r2SCAN+U+rVV10 predicts that KMn3O6 (Cmcm, No. 63) has a unit cell volume (Z = 4) of 556.8 Å³. r2SCAN predicts that LaGaAlH (I41md, No. 109) has a unit cell volume (16 atoms) of 286.6 Å³. PET-OMAD-S (machine-learned potential) gives TlAsI4 (Cmmm, No. 65) a unit cell volume of 492.8 Å³, a number of atoms in the cell of 12 and a volume per atom of 41.06 Å³. r2SCAN predicts that B6NP5 (P3m1, No. 156) has a unit cell volume of 129.1 Å³ and a number of atoms in the cell of 12. rigid-ion Morse (force field) predicts that SrAl2ZrO6 (R32, No. 155) has a conventional cell volume (hexagonal axes, Z = 3) of 311.9 Å³ and a volume per atom of 10.40 Å³. MS-B86bl gives SrPdAgAsSb (P4/nmm) a unit cell volume (10 atoms) of 230.2 Å³ and a volume per atom of 23.02 Å³. PBEsol gives HfZr2TiO8 (P-42m, No. 111) a cell volume V of 128.5 Å³ and a number of formula units Z of 1. vdW-DF2 gives MnWIr6 (P-6m2) (remark: not the ground state) a cell volume (Z = 1) of 124.8 Å³. optB86b-vdW predicts that rhenium monosilicide (P213, No. 198) has a unit cell volume of 109.7 Å³ and a number of atoms in the cell of 8. r2SCAN+rVV10 gives Rb4Tl4ZnTe5 (I-4, No. 82) a conventional cell volume (Z = 2) of 1182 Å³ and a volume per atom of 42.22 Å³. r2SCAN predicts that Ti3Fe9Ge4 (Pm-3m, No. 221) has a cell volume V of 197.6 Å³ and a number of formula units Z of 1. PBE predicts that PtCdS2 (P4/mmm) has a unit cell volume of 72.64 Å³ and a number of formula units Z of 1. r2SCAN predicts that CV2 (P-3m1, No. 164) has a unit cell volume of 32.35 Å³, a number of atoms in the cell of 3 and a volume per atom of 10.78 Å³. r2SCAN gives CaGa2P2 (P63/mmc) a cell volume V of 209.4 Å³, a number of formula units Z of 2 and a volume per atom of 20.94 Å³. r2SCAN+D4 predicts that TeS4O14 (P21/c, No. 14) has a volume of the conventional unit cell of 1014 Å³, a number of formula units Z of 4 and a volume per atom of 13.34 Å³. r2SCAN predicts that Ba2AuCu (R3m, No. 160) has a unit-cell volume (hexagonal axes, 12 atoms) of 459.9 Å³. PET-OMAD-S (machine-learned potential) gives Hf2N2S (P63/mmc) a unit cell volume (Z = 2) of 138.9 Å³. PBE+U gives manganese(II) orthogermanate (P212121, No. 19) a conventional cell volume of 355.6 Å³, a number of formula units Z of 4 and a volume per atom of 12.70 Å³. r2SCAN+U predicts that BaYFeO4 (Pnma, No. 62) has a volume of the conventional unit cell of 770.6 Å³ and a number of formula units Z of 8. r2SCAN gives BaMg7Ag5 (Imm2, No. 44) a unit-cell volume of 563.2 Å³ and a number of formula units Z of 2. HSE06 gives beta-chromium heminitride (P-31m, No. 162) a cell volume of 83.02 Å³, a number of formula units Z of 3 and a volume per atom of 9.224 Å³. PBE predicts that LaCo9Zn2 (R-3m, No. 166) has a unit cell volume (hexagonal axes, 36 atoms) of 482.8 Å³. r2SCAN+U gives Ac2W2O7 (I41/a, No. 88) a unit cell volume of 637.6 Å³ and a number of atoms in the cell of 44. PET-OMat-S (machine-learned potential) gives ZnFeO2 (Pmmm, No. 47) a unit-cell volume of 41.82 Å³ and a number of formula units Z of 1. r2SCAN predicts that CaAu2GaAs (I4mm, No. 107) has a conventional cell volume of 206.0 Å³, a number of formula units Z of 2 and a volume per atom of 20.60 Å³. PET-OMat-S (machine-learned potential) predicts that Pd3Ge (P63/mmc, No. 194) has a cell volume V of 121.6 Å³, a number of atoms in the cell of 8 and a volume per atom of 15.21 Å³. PBE gives WTiN2 (P-3m1) a cell volume V of 39.67 Å³ and a number of atoms in the cell of 4. optB88-vdW gives MoReSe4 (P-6m2) a unit cell volume of 129.3 Å³, a number of atoms in the cell of 6 and a volume per atom of 21.55 Å³. PBEsol predicts that cobalt(II) aluminate (Fd-3m, No. 227) has a conventional cell volume of 528.3 Å³ and a number of formula units Z of 8. r2SCAN+D3(BJ) gives P2Se3 (C2/m) a unit cell volume of 450.9 Å³ and a number of atoms in the cell of 20. r2SCAN predicts that Y8BSe4S3 (R-3m, No. 166) has a volume of the unit cell (hexagonal axes) of 1079 Å³ and a number of formula units Z of 3. PBE predicts that MnCoSi2 (Pmn21, No. 31) has a unit cell volume (8 atoms) of 96.00 Å³ and a volume per atom of 12.00 Å³.